Simulation summary

RaHfF6 in R-3m / HSE / computed minimum direct band gap: 9.18 eV / computed E_g (with SOC): 9.18 eV / computed spin-orbit-corrected direct band-gap energy: 9.18 eV
C16H14F2O3S in P1 / r2SCAN+rVV10 / mean atomic volume: 9.4 Å³/atom